diamond (carbon), shear strain of +3.38% between the [001] and [110] directions | PET-OMAD-S (machine-learned potential) | softest optical mode frequency at q = 0 (negative if unstable) 1235 1/cm
In₃AsSb₂ in F222 | r²SCAN+SOC | electronic density of states near the Fermi level (within about 0.4 eV) 0.391 states/eV per atom
Y₈CAs₃Se₄ in R3̄m | r2SCAN | reflectivity (450 nm) 28 % | reflectivity (550 nm) 28 % | reflectivity (633 nm) 20 % | reflectivity (650 nm) 18 %
V2GeC in P63/mmc | vdW-DF2 | electronic density of states near the Fermi level (within about 0.2 eV) 0.720 states/eV per atom
HgCdSTe in R3m | r2SCAN | V/N 30.5 Å³/atom
Sc6Co5Pd in Cmmm | r2SCAN | density of states at the Fermi energy 0.36 per eV per atom
CoNiAu₂Sn₈ in I4/mmm | AM05 (remark: doubtful: it includes the strain energy of another functional's geometry) | formation enthalpy -0.13 eV/atom
LiSrNpO₅ in C2/c | r2SCAN | magnitude of C_Q(Sr) 94.7 MHz | highest zero-field quadrupole resonance frequency of the Sr nuclei 15.6 MHz | V_zz(Np) -55.2 ×10²¹ V/m² | EFG asymmetry parameter η at the Np site 0.46
Ni₂PtZn₂ in C2/m | r2SCAN | number of electrons in occupied 3d states per Ni atom 9.0 | occupied Ni 3d band centre relative to E_F -1.51 eV | number of electrons in occupied 5d states per Pt atom 9.3 | occupied Pt 5d band centre relative to E_F -3.69 eV | number of electrons in occupied 3d states per Zn atom 10 | occupied Zn 3d band centre relative to E_F -7.54 eV
Pt₂AgZn in Pmmm | SCAN | formation enthalpy -0.27 eV/atom
LaEuPt₂ in Amm2 | r2SCAN | net magnetic moment μ 1.77 μ_B/atom
Cr₄GaGeC₂ in P6₃/mmc | r2SCAN | modulus of rigidity 86 GPa
hexagonal beta-copper(I) thiocyanate, native nitrogen interstitial (Nᵢ) | r²SCAN with HSE06 band edges | acceptor ionization energy (0/1−) 0.91 eV | trap depth E_c − E_t (0/1−) 2.29 eV | trap level E_t − E_v (1−/2−) 2.08 eV | trap depth E_c − E_t (1−/2−) 1.12 eV
SrCaAg₂As₂ in P3̄m1 | PET-OMAD-S (machine-learned potential) | V/N 22.8 Å³/atom
Ca₃Ni₂O₇ in Cmc2₁ | r2SCAN | formation enthalpy -2.08 eV/atom
PtCuAu₃ in C2/c | r2SCAN | V_zz(Cu) -1.09 ×10²¹ V/m² | EFG asymmetry parameter η at the Cu site 0.78 | magnitude of C_Q(Cu) 5.78 MHz | highest zero-field quadrupole resonance frequency of the Cu nuclei 3.17 MHz